With r2SCAN meta-GGA, we obtain for Ti2Ge3Si [C2221] a volume of the conventional unit cell of 368.4 Å³, a number of formula units Z of 4 and a volume per atom of 15.35 Å³. With DFT (PBEsol), we obtain for La2GeSi [Amm2] a volume of the unit cell of 202.8 Å³ and a number of formula units Z of 2. With PET-OMAD-S (machine-learned potential), we obtain for BiInSe2 [Cm] a cell volume V of 873.8 Å³ and a number of atoms in the cell of 32. Calculations on Y2IrRh [Fm-3m] with r2SCAN+D3(BJ)-ATM yield a unit cell volume of 315.6 Å³ and a number of formula units Z of 4. With revPBE+D3(BJ), we obtain for LiF2H [R-3m] a unit-cell volume (hexagonal axes, 12 atoms) of 106.0 Å³. Calculations on ordered In0.75Al0.25P [R3m] with DFT (PBEsol) yield a volume of the conventional unit cell (hexagonal axes, 24 atoms) of 578.0 Å³ and a volume per atom of 24.08 Å³. With DFT (PBEsol), we obtain for TaBiSr2O6 [Amm2] a unit-cell volume of 328.8 Å³, a number of atoms in the cell of 20 and a volume per atom of 16.44 Å³. With GAM, we obtain for PbSn3Au2 [Pn-3m] a unit cell volume of 347.2 Å³, a number of atoms in the cell of 12 and a volume per atom of 28.93 Å³. Calculations on InAg5 [Pmm2] with DFT-LDA yield a cell volume of 204.2 Å³ and a number of atoms in the cell of 12. With DFT-LDA, we obtain for Ge2In2Te5 [P-3m1] a cell volume V of 252.5 Å³, a number of formula units Z of 1 and a volume per atom of 28.06 Å³. With r2SCAN meta-GGA, we obtain for ordered Sb3Te1.5Se0.5 [Pm] a unit cell volume of 314.0 Å³ and a number of atoms in the cell of 10. With r2SCAN meta-GGA, we obtain for SnAlTa [Imma] a unit cell volume (Z = 4) of 270.9 Å³ and a volume per atom of 22.58 Å³. With PET-OMAD-S (machine-learned potential), we obtain for La2AsPO8 [I-4] (remark: doubtful: the cells may differ in a second way, such as a distortion that only some of them made, so their differences needn't come from the stated change) a cell volume V (Z = 2) of 317.9 Å³. With MACE-MPA-0 (machine-learned potential), we obtain for Pb4Se3S [Pm-3m] a cell volume V of 236.4 Å³ and a number of formula units Z of 1. With DFT (PBE), we obtain for fcc scandium a unit-cell volume (4 atoms) of 98.91 Å³. With DFT-LDA, we obtain for Cs3SbTe3 [R3m] a unit cell volume (hexagonal axes, 21 atoms) of 888.0 Å³. With HSE06 hybrid DFT, we obtain for NiCoTa2Si4 [Pm] a volume of the conventional unit cell of 103.2 Å³ and a number of formula units Z of 1. Calculations on MoIr2O7 [P2_1] with r2SCAN+rVV10 yield a cell volume V of 877.6 Å³ and a number of formula units Z of 8. Calculations on rhombohedral germanium(II) telluride with r2SCAN meta-GGA yield a unit cell volume (hexagonal axes, 6 atoms) of 167.5 Å³. Calculations on Co2Pu [Fd-3m] with optPBE-vdW (remark: doubtful) yield a unit cell volume (Z = 8) of 319.1 Å³. Calculations on IrYCa [C2/m] with r2SCAN meta-GGA yield a cell volume V (12 atoms) of 319.4 Å³ and a volume per atom of 26.62 Å³. Calculations on Au3Nb [P4/mmm] with r2SCAN meta-GGA yield a unit cell volume of 69.96 Å³, a number of atoms in the cell of 4 and a volume per atom of 17.49 Å³. Calculations on type-II clathrate Na3Si17 with PBE0 yield a cell volume V (160 atoms) of 3163 Å³. Calculations on TaMoW6 [Cmmm] with HSE06 hybrid DFT yield a volume of the conventional unit cell (Z = 2) of 255.7 Å³ and a volume per atom of 15.98 Å³.